Calculated properties

Within r2SCAN+rVV10, Sr2SbI (R-3m) is found to have an enthalpy of formation of -1.58 eV per atom.

Within r2SCAN, Ag3BrCl2 (P-3m1) is found to have an enthalpy of formation of -0.58 eV per atom.

Mg2GaSbO6 (R3) was studied in HSE06, where its enthalpy of formation equals -2.13 eV per atom.

ordered Sn0.25Si0.75 (Fmm2) was studied in revTPSS (remark: doubtful: it includes the strain energy of another functional's geometry), where its enthalpy of formation equals 0.20 eV per atom.